crystal	symmetry	system	functional	remark	result
AlBNAs	Pmm2, #25	in the unit cell of AlBNP	r2SCAN	-	density of states within about 0.2 eV of the Fermi level 0.154 states/eV per atom; mean Fermi velocity 9.131 10⁵ m/s
alpha-quartz SiO2	P3221	Ga on Si's site next to Sn on Si's site	HSE06	the host may rearrange around Ga_Si–Sn_Si(+1)	binding energy (positive if they attract) (Ga_Si(+1) + Sn_Si(0) → Ga_Si–Sn_Si(+1)) 0.17 eV
BiTaF8	P2_1/m, #11	-	r2SCAN+rVV10	-	mean phonon frequency (Bi) 105 cm-1; mean phonon frequency (Ta) 179 cm-1; mean phonon frequency (F) 299 cm-1
C5H9EuN2O8	C2221	-	r2SCAN+rVV10	-	other spins edge below the valence band top 0.36 eV; other spins edge above the conduction band bottom 3.85 eV